HfMo$_{3}$ (Immm); r2SCAN; energy above hull: 69 meV/atom; cohesive energy: 5.87 eV/atom; states at Fermi level: 0.58 per eV per atom; unenhanced Sommerfeld coefficient: 5.48 mJ/(mol K²); density: 11.56 g/cm³; formation energy with spin-orbit coupling: -0.059 eV/atom
CoSb$_{2}$ crystal; r2SCAN; volume change on forming from the elements: -18.4 %; heat of formation: -29.01 kJ/mol; energy above competing phases: 9.6 kJ/mol
MgSc$_{2}$Al (Fm-3m); PET-OMAD-S (machine-learned potential); lowest optical phonon at the zone centre (negative if imaginary): 205.8 cm⁻¹; mean linear thermal expansion coefficient at 300 K: 14.63 10⁻⁶/K; mean Grüneisen parameter at 300 K: 1.427; heat capacity at constant pressure at 300 K: 93.36 J/(mol K); entropy at 298.15 K: 114.28 J/(mol K)
CdTh$_{5}$Se$_{4}$ (I4/m); r2SCAN+rVV10, harmonic, at constant volume; harmonic heat capacity at 298 K by r2SCAN: 242 J/(mol K)